Calculated properties

Formula, Symmetry, Method, Result, lab value
O7Si2TiY, C2, r2SCAN+U, Curie temperature 0.89 K; mean field temperature 1.2 K; Curie Weiss temperature 1.2 K; magnon bandwidth 1.4 meV; spin wave stiffness 2.8 meV Å²; exchange stiffness 0.01 pJ/m, -
Cl2Cu2O6PbTe2, P21, r2SCAN+U, Curie temperature 15 K; mean field temperature 43 K; Curie Weiss temperature -50 K; magnon bandwidth 22 meV, -
BaF7W, P21/m, r2SCAN+U, Curie temperature 0.69 K; mean field temperature 1.0 K; Curie Weiss temperature 1.0 K; magnon bandwidth 1.1 meV; spin wave stiffness 1.9 meV Å²; exchange stiffness 0.01 pJ/m, -
CrF4Sr, C2/c, r2SCAN+U, Curie temperature 8.0 K; mean field temperature 13 K; Curie Weiss temperature 13 K; magnon bandwidth 3.3 meV; spin wave stiffness 4.1 meV Å²; exchange stiffness 0.07 pJ/m, -
CrF6Si, P-1, r2SCAN+U, Curie temperature 2.0 K; mean field temperature 2.5 K; Curie Weiss temperature 2.5 K; magnon bandwidth 0.58 meV; spin wave stiffness 1.4 meV Å²; exchange stiffness 0.02 pJ/m, -
Ca2Li3O6Pt, C2/m, r2SCAN meta-GGA, Curie temperature 31 K; mean field temperature 40 K; Curie Weiss temperature 40 K; magnon bandwidth 36 meV, -
Cr2Ga3V3, Imm2, r2SCAN meta-GGA, Curie temperature 1820 K; mean field temperature 2930 K; Curie Weiss temperature -2750 K; magnon bandwidth 797 meV, -
IrNi2Sc, P4/mmm, r2SCAN meta-GGA, Curie temperature 279 K; mean field temperature 341 K; Curie Weiss temperature 341 K; magnon bandwidth 568 meV, -
KScCrBr6, C2/c, r2SCAN+U+rVV10, Curie temperature 1.6 K; mean field temperature 3.5 K; Curie Weiss temperature 3.5 K; magnon bandwidth 1.2 meV; spin wave stiffness 0.97 meV Å²; exchange stiffness 0.01 pJ/m, -
CrSeI, Cmcm, r2SCAN+rVV10, Curie temperature 182 K; mean field temperature 369 K; Curie Weiss temperature 369 K; magnon bandwidth 92 meV, -
O2V, C2/m, r2SCAN+U, Curie temperature 100 K; mean field temperature 146 K; Curie Weiss temperature 141 K; magnon bandwidth 140 meV; spin wave stiffness 123 meV Å²; exchange stiffness 1.4 pJ/m, "O2V (rutile, P42/mnm): Curie-Weiss temperature = -720 K (magnetic susceptibility)"
C2Cs2O6Rb, C2/m, r2SCAN meta-GGA, Curie temperature 9.2 K, -